Simulation summary

DFT-r2SCAN gives SnZn8Au6 (R-3) a density of electronic states at ε_F of 0.24 per eV per atom.
DFT-r2SCAN gives Zn12Au7Sc2 (P-3) a density of electronic states at ε_F of 0.34 per eV per atom.
DFT-r2SCAN predicts that In5RuCe (P4/mmm) has a density of electronic states at ε_F of 0.48 per eV per atom.
DFT-r2SCAN gives La2Mg6Ag (C2/m) a density of electronic states at ε_F of 0.49 per eV per atom.
DFT-r2SCAN predicts that Sn4Cu4Dy3 (Immm) has a density of electronic states at ε_F of 0.19 per eV per atom.
DFT-r2SCAN predicts that ZnAuNi (Cm) has a density of electronic states at ε_F of 0.30 per eV per atom.
DFT-r2SCAN gives Sn2Y (Cmmm) a density of electronic states at ε_F of 0.37 per eV per atom.
DFT-r2SCAN predicts that CoLaP2 (P4/nmm) has a density of electronic states at ε_F of 0.39 per eV per atom.
DFT-r2SCAN gives B2 ScIr (Pm-3m) a density of electronic states at ε_F of 0.19 per eV per atom.
r2SCAN+rVV10 gives Ta2PtSe6 (C2/m) a density of electronic states at ε_F of 0.31 per eV per atom.
DFT-r2SCAN predicts that PtNi3 (Pmmn) has a density of electronic states at ε_F of 1.18 per eV per atom.
DFT-r2SCAN predicts that PdZrSc2O (P4/mmm) has a density of electronic states at ε_F of 0.85 per eV per atom.
DFT-r2SCAN gives NaLi3U2Se6 (C2/m) a density of electronic states at ε_F of 0.34 per eV per atom.
DFT-r2SCAN predicts that PdNi6Cr2 (C2/m) has a density of electronic states at ε_F of 1.09 per eV per atom.
DFT-r2SCAN gives FeMnNbTi (P4mm) a density of electronic states at ε_F of 0.31 per eV per atom.
DFT-r2SCAN predicts that ZnPd3Ca4 (Pmm2) has a density of electronic states at ε_F of 0.48 per eV per atom.
DFT-r2SCAN predicts that RuZr6Se2 (P-62m) has a density of electronic states at ε_F of 0.69 per eV per atom.
DFT-r2SCAN gives Sn5Mg4 (I4/mmm) a density of electronic states at ε_F of 0.49 per eV per atom.
DFT-r2SCAN gives RuMgSi (Pnma) a density of electronic states at ε_F of 0.36 per eV per atom.
DFT-r2SCAN gives Ir2Y3Si3 (Cmcm) a density of electronic states at ε_F of 0.46 per eV per atom.
DFT-r2SCAN gives CaAu2Zn3 (C2/m) a density of electronic states at ε_F of 0.29 per eV per atom.
DFT-r2SCAN predicts that GaCo2La5 (I4/mcm) has a density of electronic states at ε_F of 0.73 per eV per atom.
DFT-r2SCAN predicts that Fe3MnAs4 (Pm) has a density of electronic states at ε_F of 0.29 per eV per atom.
DFT-r2SCAN gives MgZrIrCu (F-43m) a density of electronic states at ε_F of 0.61 per eV per atom.